Calculated properties

As measured, CuGa2O4 (spinel, Fd-3m) has a density of 6.17 g/cm³ (X-ray density).
Task: estimate the r2SCAN result for CuGa2O4 [P-1, triclinic].
Answer: density 5.95 g/cm^3 and cohesion energy 4.52 eV/atom

Task: estimate the r²SCAN+rVV10 result for Na3Ge2Br7 [C2/m, monoclinic].
Answer: density 3.76 g/cm^3 and cohesion energy 2.96 eV/atom

Q: What does r²SCAN+rVV10 give for TaSbBrF7 [P1]?
A: The density is 4.90 g/cm^3, the energy relative to the most stable decomposition products is 22 meV/atom and the cohesion energy is 4.71 eV/atom.

Experimentally, NbC (Fm-3m) has a density of 7.6 g/cm³ (given as specific gravity) and a cohesive energy of 8.31 eV per atom (NaCl type).
Task: estimate the r2SCAN result for rock-salt NbC [Fm-3m].
Answer: density 7.74 g/cm^3, energy relative to the most stable decomposition products 5 meV/atom, cohesion energy 7.66 eV/atom and density of states at the Fermi level 0.35 per eV per atom

Q: What does r²SCAN+rVV10 give for Mg(ClO2)2 [P-1, triclinic]?
A: The density is 2.67 g/cm^3, the energy relative to the most stable decomposition products is 247 meV/atom and the cohesion energy is 3.01 eV/atom.

Q: What does r2SCAN give for Rb2Cr3Se4 [Cm, monoclinic]?
A: The density is 4.17 g/cm^3, the energy relative to the most stable decomposition products is 12 meV/atom and the cohesion energy is 3.41 eV/atom.

Task: estimate the r²SCAN+U result for Co3OCl4 [I212121].
Answer: density 2.85 g/cm^3 and energy relative to the most stable decomposition products 69 meV/atom

Task: estimate the r2SCAN result for Pt8Si [Cmmm, orthorhombic].
Answer: density 19.05 g/cm^3, cohesion energy 5.82 eV/atom and density of states at the Fermi level 1.13 per eV per atom